First-principles data

W
functional: AM05
cell volume (2 atoms): 31.36 Å³

rubidium magnesium sulfide (Rb₂Mg₂S₃) (space group #12)
functional: r2SCAN
unit cell volume: 387.8 Å³
number of atoms in the cell: 14

K₃TeO₄Cl (space group #215)
functional: r2SCAN
volume of the conventional unit cell (Z = 1): 207.4 Å³

intermetallic RuCuAl₄ (space group #123)
functional: PET-OMAD-S (machine-learned potential)
volume of the unit cell (6 atoms): 97.77 Å³
volume per atom: 16.29 Å³

beta-HfNCl
functional: PET-MAD-S 1.6 (machine-learned potential)
volume of the unit cell (hexagonal axes): 322.4 Å³
number of formula units Z: 6
volume per atom: 17.91 Å³

sodium silver iron oxide (NaAgFe₂O₄) (space group #164)
functional: r²SCAN+U
cell volume V (8 atoms): 92.40 Å³
volume per atom: 11.55 Å³

Pb₆Se₅S (space group #189)
functional: HSE06
volume of the conventional unit cell (Z = 1): 351.4 Å³

cubic Sc₂O₃ (space group #206)
functional: HSE06
unit cell volume: 948.0 Å³
number of formula units Z: 16
volume per atom: 11.85 Å³

chalcopyrite AgGaSe₂
functional: PBEsol
unit cell volume: 391.3 Å³
number of atoms in the cell: 16

Ag₂PbSiO₄ (space group #47)
functional: PBE+D3
conventional cell volume (8 atoms): 103.0 Å³
volume per atom: 12.88 Å³

intermetallic Ta₆CuSn (space group #200)
functional: MS-PBEl
cell volume V (Z = 1): 139.3 Å³

tantalum phosphide (TaP) (space group #194)
functional: MACE-MPA-0 (machine-learned potential)
unit cell volume (Z = 2): 61.20 Å³

Na2V3S6Te (space group P-62m)
functional: vdW-DF-cx
unit cell volume: 224.9 Å³
number of atoms in the cell: 12

Ca2GeSi (space group Amm2)
functional: PET-MAD-S 1.6 (machine-learned potential)
unit cell volume (8 atoms): 194.2 Å³

SrHfCO (space group #160)
functional: PET-OMat-S (machine-learned potential)
unit cell volume (hexagonal axes, 12 atoms): 181.8 Å³

BaFe₂Si₂N (space group #139)
functional: WC
cell volume (12 atoms): 184.9 Å³

tetragonal CrB (space group I41/amd)
functional: PBEsol
unit-cell volume (Z = 8): 130.1 Å³

Rb₂I₂ClF₃ (space group #6)
functional: r²SCAN+rVV10
conventional cell volume: 234.1 Å³
number of formula units Z: 1

silver copper oxide (AgCuO₂) (space group #166)
functional: r2SCAN
conventional cell volume (hexagonal axes): 140.4 Å³
number of formula units Z: 3
volume per atom: 11.70 Å³

CsGdO2 (space group R-3m)
functional: r2SCAN
unit cell volume (hexagonal axes, Z = 3): 229.6 Å³
volume per atom: 19.13 Å³

In₂SnBr₂I₂ (space group #12)
functional: SevenNet-l3i5 (machine-learned potential)
volume of the conventional unit cell (14 atoms): 567.5 Å³

ScPo (space group #194)
functional: r2SCAN
unit cell volume: 112.4 Å³
number of formula units Z: 2

cubic CaSiO₃ perovskite (space group #221)
functional: WC
unit cell volume (5 atoms): 45.32 Å³

Ba3RuFe2Se9 (space group P-3m1)
functional: HSE06
remark: doubtful
cell volume: 380.1 Å³
number of formula units Z: 1

manganese vanadium oxide (MnV₂O₇) (space group #14)
functional: r²SCAN+U
unit cell volume: 292.6 Å³
number of formula units Z: 2

potassium technetium chloride (KTcCl₄) (space group #8)
functional: r2SCAN
volume of the conventional unit cell: 963.4 Å³
number of atoms in the cell: 36

iron aluminum boride (Fe₇AlB₆) (space group #2)
functional: r2SCAN
cell volume (Z = 2): 245.8 Å³

tantalum boride (TaB₄) (space group #194)
functional: SCAN
unit cell volume (10 atoms): 86.38 Å³
volume per atom: 8.638 Å³

Hf3S2Se2Te2 (space group P3m1)
functional: r²SCAN+rVV10
volume of the unit cell: 234.4 Å³
number of formula units Z: 1

YSc₂InGa₂N₆ (space group #8)
functional: PBEsol
cell volume V (24 atoms): 274.4 Å³

intermetallic Sc₂ZnIn (space group #123)
functional: HSE06
unit cell volume: 82.02 Å³
number of formula units Z: 1

Li₃CdTi₄Al₄Ga₄ (space group #42)
functional: PBEsol
unit cell volume (64 atoms): 981.2 Å³